Computed values

According to r2SCAN meta-GGA, MnRh [Pmma] (remark: not the ground state; doubtful) has a volume of the conventional unit cell of 48.36 Å³ and a number of atoms in the cell of 4.

According to DFT (PBEsol), Ga$_{2}$AlSb$_{3}$ [Imm2] has a volume of the conventional unit cell (12 atoms) of 350.1 Å³.

According to r2SCAN meta-GGA, Li$_{2}$Mn$_{2}$Hg$_{13}$O$_{3}$ [Pm] has a volume of the conventional unit cell of 863.2 Å³ and a number of atoms in the cell of 40.

According to DFT (PBEsol), CdTiN$_{2}$ [Pna2$_{1}$] has a volume of the conventional unit cell (Z = 4) of 220.1 Å³.

At the DFT (PBEsol) level, PbCu$_{3}$InS$_{4}$ [Ama2] shows a volume of the conventional unit cell of 708.8 Å³ and a number of formula units Z of 4.

According to DFT-LDA, GeBi$_{2}$Sb$_{2}$S$_{7}$ [P$\bar{3}$m1] has a volume of the conventional unit cell (Z = 1) of 272.2 Å³.

At the HSE06 hybrid DFT level, rocksalt cadmium sulphide shows a volume of the conventional unit cell (Z = 4) of 162.7 Å³.

According to r2SCAN meta-GGA, BaCu$_{2}$GeSe$_{2}$S$_{2}$ [P3$_{1}$21] has a volume of the conventional unit cell (24 atoms) of 560.2 Å³ and a volume per atom of 23.34 Å³.

According to r²SCAN+rVV10, In$_{4}$GeSb$_{2}$Po [I$\bar{4}$2m] has a volume of the conventional unit cell (16 atoms) of 546.7 Å³ and a volume per atom of 34.17 Å³.

At the DFT (PBE) level, Ta$_{2}$VC$_{3}$ [Immm] shows a volume of the conventional unit cell (12 atoms) of 127.2 Å³.

According to HSE06 hybrid DFT, BaLaNO [R3m] has a volume of the conventional unit cell (hexagonal axes, Z = 3) of 237.4 Å³.

At the r2SCAN meta-GGA level, Hg$_{2}$SnP$_{2}$Se [I$\bar{4}$m2] shows a volume of the conventional unit cell of 320.8 Å³, a number of formula units Z of 2 and a volume per atom of 26.73 Å³.

According to DFT (PBE), Hf$_{2}$CP [R$\bar{3}$m] has a volume of the conventional unit cell (hexagonal axes, 12 atoms) of 181.8 Å³.

At the DFT (PBEsol) level, ZnHfSiO$_{5}$ [C2/c] shows a volume of the conventional unit cell of 413.7 Å³ and a number of atoms in the cell of 32.

At the r²SCAN+rVV10 level, Ta$_{2}$CSeTe [P3m1] shows a volume of the conventional unit cell of 92.54 Å³ and a number of formula units Z of 1.

According to HSE06+D3, Bi$_{2}$Ga$_{4}$S$_{9}$ [P2$_{1}$/m] has a volume of the conventional unit cell (30 atoms) of 599.1 Å³.